Simulation summary

Mo₂ZnO₇ (space group P2₁), n-type carriers by HSE06 + spin-orbit coupling → thermoelectric power (TEP) at 600 K with doping of 1e+18 per cubic centimetre -787 μV K⁻¹, thermoelectric power (TEP) at 600 K with doping of 1e+19 per cubic centimetre -588 μV K⁻¹, thermoelectric power (TEP) at 600 K with doping of 1e+20 per cubic centimetre -390 μV K⁻¹, thermoelectric power (TEP) at 600 K with doping of 1e+21 per cubic centimetre -192 μV K⁻¹
2H-molybdenum disulfide (space group P6₃/mmc), n-type carriers by r2SCAN + spin-orbit coupling (remark: The undoped crystal's own electrons and holes change the coefficient by 10 μV/K or more up to 10¹⁸ per cm³ at 900 K, and the second set's often at heavier doping and lower temperature too. Those values hang on the gap, and on giving electrons and holes the same relaxation time. r2SCAN usually makes a gap too narrow. HSE06 gives these bands a gap of 1.46 eV) → thermoelectric power (TEP) at 600 K with doping of 1e+18 per cubic centimetre -734 μV K⁻¹, thermoelectric power (TEP) at 600 K with doping of 1e+19 per cubic centimetre -536 μV K⁻¹, thermoelectric power (TEP) at 600 K with doping of 1e+20 per cubic centimetre -339 μV K⁻¹, thermoelectric power (TEP) at 600 K with doping of 1e+21 per cubic centimetre -152 μV K⁻¹
Al₂Sr₃P₄ (space group C2/c), hole carriers by r2SCAN + spin-orbit coupling → thermoelectric power (TEP) at 600 K with doping of 1e+18 per cubic centimetre 534 μV K⁻¹, thermoelectric power (TEP) at 600 K with doping of 1e+19 per cubic centimetre 338 μV K⁻¹, thermoelectric power (TEP) at 600 K with doping of 1e+20 per cubic centimetre 159 μV K⁻¹, thermoelectric power (TEP) at 600 K with doping of 1e+21 per cubic centimetre 43 μV K⁻¹
ZnMg₃S₄ (space group P4̄3m), n-type carriers by r2SCAN + spin-orbit coupling → thermoelectric power (TEP) at 600 K with doping of 1e+18 per cubic centimetre -414 μV K⁻¹, thermoelectric power (TEP) at 600 K with doping of 1e+19 per cubic centimetre -224 μV K⁻¹, thermoelectric power (TEP) at 600 K with doping of 1e+20 per cubic centimetre -78 μV K⁻¹
Ga₃PTe₃ (space group Cm), hole carriers by HSE06 + spin-orbit coupling → thermoelectric power (TEP) at 600 K with doping of 1e+18 per cubic centimetre 228 μV K⁻¹, thermoelectric power (TEP) at 600 K with doping of 1e+19 per cubic centimetre 356 μV K⁻¹, thermoelectric power (TEP) at 600 K with doping of 1e+20 per cubic centimetre 183 μV K⁻¹, thermoelectric power (TEP) at 600 K with doping of 1e+21 per cubic centimetre 45 μV K⁻¹
Al₂CaAs₂O₇ (space group R32), n-type carriers by HSE06 + spin-orbit coupling → thermoelectric power (TEP) at 600 K with doping of 1e+18 per cubic centimetre -703 μV K⁻¹, thermoelectric power (TEP) at 600 K with doping of 1e+19 per cubic centimetre -505 μV K⁻¹, thermoelectric power (TEP) at 600 K with doping of 1e+20 per cubic centimetre -306 μV K⁻¹, thermoelectric power (TEP) at 600 K with doping of 1e+21 per cubic centimetre -112 μV K⁻¹
platinum diselenide (space group R3̄m), hole carriers by HSE06 + spin-orbit coupling → thermoelectric power (TEP) at 600 K with doping of 1e+18 per cubic centimetre -41 μV K⁻¹, thermoelectric power (TEP) at 600 K with doping of 1e+19 per cubic centimetre 344 μV K⁻¹, thermoelectric power (TEP) at 600 K with doping of 1e+20 per cubic centimetre 192 μV K⁻¹, thermoelectric power (TEP) at 600 K with doping of 1e+21 per cubic centimetre 55 μV K⁻¹
Bi2O2(SeO4) (space group Ccce), electrons by r2SCAN + spin-orbit coupling → thermoelectric power (TEP) at 600 K with doping of 1e+18 per cubic centimetre -523 μV K⁻¹, thermoelectric power (TEP) at 600 K with doping of 1e+19 per cubic centimetre -327 μV K⁻¹, thermoelectric power (TEP) at 600 K with doping of 1e+20 per cubic centimetre -148 μV K⁻¹, thermoelectric power (TEP) at 600 K with doping of 1e+21 per cubic centimetre -33 μV K⁻¹